Fe8Al3 in R-3m, #166 by r2SCAN meta-GGA -> magnetisation 1.70 T, spin polarisation at Fermi level -52 %
In2(O2)F6 in Fmmm, #69 by r²SCAN+rVV10 -> magnetisation 0.14 T